When V4BP3 (P63/mmc) is calculated with DFT (r2SCAN), the ΔEf is -0.82 eV/atom.
We ran DFT (r2SCAN) on Ge–Si–Sb–Se glass (18 at.% Ge, 25 at.% Si, 8 at.% Sb and 49 at.% Se) (remark: a learned potential made the glass) and found that its static relative permittivity εr is 11.505.
We ran DFT (r2SCAN) on NaNdS2 (R-3m) and found that its highest polar longitudinal optical phonon frequency is 305 cm^-1.
We ran DFT (r2SCAN) on AgCaY2 (P4mm) and found that its dNN(Y–Ag) is 3.08 Å, its dNN(Ca–Ag) is 3.25 Å and its nearest-neighbour Y–Y distance is 3.56 Å.
We ran DFT (r2SCAN) on Ag2F7Ti (C2/c) and found that its ΔEf is -2.44 eV/atom.
We ran r2SCAN (on a learned potential's structures, which DFT didn't relax again where its forces were small, with any size correction from that potential's own relaxations) on C5A3 (pentacalcium trialuminate) and found that its Em (Cu_i, lowest-barrier path) is 0.85 eV.
When Ag8F6S (R-3) is calculated with PET-MAD-S 1.6 (machine-learned potential), the ΔEf is -0.98 eV/atom.
We ran r2SCAN shifted to the HSE06 gap on NaLiZn3O4 (Cm) and found that its direct-transition absorption onset at α = 1 × 10⁴ cm⁻¹ is 3.15 eV, its theoretical offset of the absorption onset above the band gap is 0.02 eV, its direct-transition absorption onset at α = 10 × 10⁴ cm⁻¹ is 3.83 eV, its linear absorption coefficient (direct transitions, 589 nm) is 0.00 per μm and its ideal solar cell efficiency for a 0.5 μm thick absorber with direct absorption only is 3.1 %.
When vanadium at the lanthanum position in HLaPo (P-6m2) (in the growth that favours it most) is calculated with r2SCAN with HSE06 band edges, the formation energy with the Fermi level at midgap is 2.88 eV.
We ran DFT (r2SCAN) on the (01-15) surface plane of magnesium metastannate (R3c) (remark: may be polar) and found that its surface formation energy is 1.92 J m-2.
When Ge2Pt3 (Cmcm) is calculated with DFT (r2SCAN), the product of resistivity and electron mean free path along the least favourable axis is 17.1 ×10⁻¹⁶ Ω m².
We ran DFT (PBEsol) on BaIrO2PtS4 (C2) (remark: doubtful: the cell and its end members may not have kept one structure) and found that its enthalpy of mixing ΔH_mix from the P312 end members BaIrPtO6 and BaIrPtS6 is -5.226 meV atom⁻¹.
When tetragonal tantalum (P42/mnm) is calculated with DFT (r2SCAN) (remark: without LO-TO splitting), the ω_max(Γ) is 234 cm^-1.
We ran DFT (r2SCAN) on Co4GaSc5 (P4/mmm) (remark: doubtful: it includes the strain energy of another functional's geometry) and found that its ΔEf is -0.40 eV/atom.
We ran DFT (r2SCAN) on Cu9Se8 (R3m) and found that its occupation n_3d per Cu atom is 9.6, its band center ε_3d − EF of occupied Cu states is -2.57 eV, its occupation n_4p per Se atom is 4.8 and its band center ε_4p − EF of occupied Se states is -3.37 eV.
When CoCu (P-3m1) is calculated with DFT (PBEsol) (remark: without LO-TO splitting), the ω_max(Γ) is 280 cm^-1.
When Ag2GeS3 (Cmc21) is calculated with HSE06 with spin–orbit coupling, the undoped a-axis Seebeck coefficient at 900 K is -511 μV/K, the intrinsic Sbb(900 K) is -718 μV/K and the undoped c-axis Seebeck coefficient at 900 K is -719 μV/K.
We ran r2SCAN+rVV10 on AgSe8Sn4 (R-3m) and found that its occupation n_4d per Ag atom is 9.8, its band center ε_4d − EF of occupied Ag states is -4.31 eV, its occupation n_5s per Sn atom is 1.4, its band center ε_5s − EF of occupied Sn states is -8.00 eV, its occupation n_5p per Sn atom is 2.0 and its occupation n_4p per Se atom is 4.5.
When PPtTe2Y4 (P2/m) is calculated with r2SCAN+rVV10, the wavelength of the reflectance dip is 700 nm and the minimum reflectance of the dip is 20 %.
We ran r2SCAN+rVV10 on LiNbRb2S4 (P-1) and found that its energy separation ΔE to the next valence band is 0.02 eV.
We ran r2SCAN with HSE06 band edges on a sulfur vacancy (VS) in BRbS3 (P21/c) (site 4e at 0.31 0.6 0.35, in the growth that favours it most) (remark: further charges may be stable) and found that its formation energy with the Fermi level at midgap is 0.41 eV.
When LaV2Al20 (Fd-3m) is calculated with DFT (r2SCAN), the square root of the per-axis mean-square displacement (MSD) of La at 0 K is 0.033 Å, the square root of the per-axis mean-square displacement (MSD) of V at 0 K is 0.038 Å and the square root of the per-axis mean-square displacement (MSD) of Al at 0 K is 0.056 Å.
We ran r2SCAN+rVV10 on In0.41Sn0.39Zr0.2Ox glass (remark: a learned potential made the glass) and found that its volumetric mass density is 6.463 g/cc, its Young's modulus of elasticity is 121.741 GPa, its average cation coordination number is 5.995, its average bond length d_avg is 2.123 Å and its energy of formation from the elements is -2.169 eV/atom.
When CuIr2Y4 (R-3m) is calculated with DFT (r2SCAN), the dNN(Y–Ir) is 2.93 Å and the dNN(Y–Cu) is 2.97 Å.